Crystal & Symmetry & Method & Colour CIELAB (L*) & Colour CIELAB (a*) & Colour CIELAB (b*) & Colour CIELAB (C*) \\
\hline
Ca3 Ga2 Pt7 & R-3m & r2SCAN & 83 & -2 & 4 & 4 \\
ThNiCd & Cmcm & r2SCAN & 82 & -1 & 3 & 3 \\
N3 O1 Ti4 & Pm-3m & r2SCAN & 92 & -2 & 19 & 19 \\
Ag8 In2 Sc1 & C2/m & r2SCAN & 87 & 0.00 & 0.00 & 0.00 \\
Mg2Ni12P7 & P-3 & r2SCAN & 76 & 0.00 & 7 & 7 \\
Pd2Cu2Sb & R-3m & r2SCAN & 74 & 8 & 8 & 11 \\
FeHC5O4 & C2/m & r2SCAN & 42 & -1 & -3 & 3 \\
Cr1 Fe1 Ir2 & Pmmm & r2SCAN & 84 & 0.00 & 1 & 1 \\
Eu2 Na1 Se3 & Immm & r2SCAN+rVV10 & 51 & 1 & -1 & 2 \\
In1 Nb1 Pd2 & P4/mmm & r2SCAN & 75 & 6 & 3 & 6 \\
B1 Ir1 N1 Sr1 & P4/nmm & r2SCAN & 80 & -6 & 6 & 9 \\
Ag1 Au2 Ba1 Sn1 & I-4m2 & r2SCAN & 83 & -2 & 12 & 12 \\